r²SCANh predicts that Ca3SnTe4 (calcium tin telluride) (P4/mmm) has a net magnetic moment of 0.00 μB/formula unit.

r²SCAN+rVV10 predicts that Ce6CoBr10 (cerium cobalt bromide) (P-1) has a magnetic moment per formula unit of 7.00 μB.

PBE+U predicts that Sr2ScVO5 (Ima2) (remark: another spin order may be lower) has a magnetic moment per formula unit of 2.00 μB.

r²SCAN predicts that LiCaCuSi (lithium calcium copper silicide) (Pmmn) has a net magnetic moment of 0.00 μB/formula unit.

r²SCAN predicts that VThO4F (P2_1/c) has a net magnetic moment of 0.00 μB per formula unit.

r²SCAN predicts that full-Heusler SnNbNi2 has a net moment of 0.00 μB/formula unit.

r²SCAN+rVV10 gives Cu2Ni3S4 (copper nickel sulfide) (P2_1/c) a total spin moment of 0.00 μB per formula unit.

rev-vdW-DF2 gives La2SbI2 (P-3m1) a net magnetic moment of 0.00 μB/formula unit.